GGA-PBEsol gives RbKLiAs (space group No. 11) a unit-cell volume (Z = 2) of 250.6 Å³. r2SCAN meta-GGA gives Hf₄CS₅ (space group No. 12) a unit-cell volume (20 atoms) of 376.0 Å³ and a volume per atom of 18.80 Å³. r2SCAN meta-GGA predicts that PNS (space group No. 24) has a unit-cell volume (Z = 4) of 207.3 Å³. GGA-PBE predicts that Fe₅Co₄Mn (space group No. 123) has a unit-cell volume (10 atoms) of 114.5 Å³. r2SCAN meta-GGA predicts that Ba4Mn3TiO12 (space group R-3m) has a unit-cell volume (hexagonal axes) of 768.6 Å³, a number of formula units Z of 3 and a volume per atom of 12.81 Å³. GGA-PBE predicts that Ta₂VSiC (space group No. 63) has a unit-cell volume (Z = 4) of 271.6 Å³ and a volume per atom of 13.58 Å³. r²SCAN+rVV10 gives Cs₂LiScSb₂ (space group No. 72) a unit-cell volume of 875.5 Å³, a number of formula units Z of 4 and a volume per atom of 36.48 Å³. PET-OMat-S (machine-learned potential) gives ZrGaAl₂ (space group No. 139) a unit-cell volume (Z = 2) of 141.9 Å³. r2SCAN meta-GGA gives Mg₂AlO₂(BO₃) (space group No. 10) a unit-cell volume (18 atoms) of 165.4 Å³. PBEsol+D3 predicts that BiInSe₂Te (space group No. 160) has a unit-cell volume (hexagonal axes) of 404.7 Å³ and a number of atoms in the cell of 15. PET-OMat-S (machine-learned potential) gives Mn₂OSe (space group No. 115) a unit-cell volume of 78.16 Å³, a number of formula units Z of 1 and a volume per atom of 19.54 Å³. r2SCAN meta-GGA gives Ti₃V₅C₃ (space group No. 123) a unit-cell volume of 132.0 Å³ and a number of formula units Z of 1. r2SCAN meta-GGA predicts that AuAg (space group No. 11) has a unit-cell volume (Z = 2) of 69.67 Å³ and a volume per atom of 17.42 Å³. GGA-PBEsol predicts that CoCu₃ (space group No. 139) has a unit-cell volume of 88.98 Å³, a number of formula units Z of 2 and a volume per atom of 11.12 Å³. GGA-PBEsol predicts that Sr2Ni2CP2 (space group C2/m) has a unit-cell volume (14 atoms) of 242.1 Å³. GGA-PBE gives Ta₃PdH₃ (space group No. 123) a unit-cell volume of 75.18 Å³ and a number of formula units Z of 1. r2SCAN meta-GGA gives V5WSi2 (space group P-4m2) a unit-cell volume of 105.0 Å³, a number of atoms in the cell of 8 and a volume per atom of 13.13 Å³. GGA-PBE gives Ni2B3S3 (space group R-3) a unit-cell volume (hexagonal axes) of 613.4 Å³ and a number of atoms in the cell of 48. GGA-PBE predicts that ZrVN (space group No. 129) has a unit-cell volume (6 atoms) of 77.30 Å³. r2SCAN meta-GGA gives In₂Ga₂AlSb₅ (space group No. 22) a unit-cell volume of 1257 Å³, a number of atoms in the cell of 40 and a volume per atom of 31.42 Å³. r2SCAN meta-GGA predicts that Mg₁₃Hg₄Al₁₂ (space group No. 217) has a unit-cell volume (58 atoms) of 1155 Å³. GGA-PBEsol gives YWN₃ (space group No. 40) a unit-cell volume of 291.2 Å³, a number of formula units Z of 4 and a volume per atom of 14.56 Å³. revTPSS predicts that 2H-gallium antimonide has a unit-cell volume (Z = 2) of 114.8 Å³. r2SCAN meta-GGA predicts that RbPdF₄ (space group No. 15) has a unit-cell volume (24 atoms) of 383.0 Å³.